Within r2SCAN, Sn₆Ir₄La (I4̄2m) is found to have an interband ε_2 at 3 eV of 20 and an interband ε_2 at 5 eV of 12.

Within r2SCAN, SnInZn₄ (F4̄3m) is found to have an interband ε_2 at 0.5 eV of 174, an interband ε_2 at 0.75 eV of 64, an interband ε_2 at 1 eV of 96, an interband ε_2 at 1.25 eV of 44, an interband ε_2 at 1.5 eV of 29 and an interband ε_2 at 2 eV of 11.

Within r2SCAN, Pd₁₂Ti₃Mg (P4/mmm) is found to have an interband ε_2 at 3 eV of 26 and an interband ε_2 at 5 eV of 6.1.

Y₆Sb₃PSe₂ (C2/m) was studied in r²SCAN+rVV10, where its interband ε_2 at 3 eV equals 10 and its interband ε_2 at 5 eV equals 8.5.

AlRu₅Hf₂B₂ (P4/mbm) was studied in r2SCAN, where its interband ε_2 at 0.5 eV equals 58, its interband ε_2 at 0.75 eV equals 43, its interband ε_2 at 1 eV equals 27, its interband ε_2 at 1.25 eV equals 19, its interband ε_2 at 1.5 eV equals 15 and its interband ε_2 at 2 eV equals 13.

AlZn₃Y₃ (C2/m) was studied in r2SCAN, where its interband ε_2 at 3 eV equals 8.2 and its interband ε_2 at 5 eV equals 7.3.

Within r2SCAN, GaRu₅Ti₄ (P4/mmm) is found to have an interband ε_2 at 3 eV of 30 and an interband ε_2 at 5 eV of 14.

AlZn₂La₆ (Immm) was studied in r2SCAN, where its interband ε_2 at 3 eV equals 7.8 and its interband ε_2 at 5 eV equals 4.6.